Crystal & Symmetry & Case & Method & Relative contribution of polar optical phonons to hole scattering in the pure crystal at 600 K [%] & Polar optical phonon scattering rate of holes in the pure crystal at 600 K [per ps] & Seebeck coefficient calculated with AMSET at 600 K and a hole concentration of 10¹⁹ cm⁻³ [uV/K] \\
\hline
Sn2SeS & P21/m & temperature: 600, bands: hse06, carriers: holes, doping: 19 & AMSET without the carriers' screening of phonons (r²SCAN's bands fitted to HSE06's, with spin-orbit coupling) & 90 & 93.9 & 288 \\